First-principles data

Calculations on orthorhombic Sc3Ge2S (Immm) with r2SCAN meta-GGA (remark: metallic, and in good metals electrons carry most of the heat) yield an electronic thermal conductivity by Wiedemann Franz at 300 K of 26 W/(m K), a bulk over shear modulus of 2.49, a longitudinal sound speed of 5.50 km/s, a transverse sound speed of 2.81 km/s, a mean sound speed of 3.15 km/s, a Debye temperature of 346 K and a minimum lattice thermal conductivity of 0.84 W/(m K).
Calculations on trigonal Y2MgS3 (P-3m1) with r2SCAN meta-GGA (remark: metallic, and in good metals electrons carry most of the heat) yield an electronic thermal conductivity by Wiedemann Franz at 300 K of 13 W/(m K), a bulk over shear modulus of 1.83, a longitudinal sound speed of 6.09 km/s, a transverse sound speed of 3.43 km/s, a mean sound speed of 3.81 km/s, a Debye temperature of 417 K and a minimum lattice thermal conductivity of 0.97 W/(m K).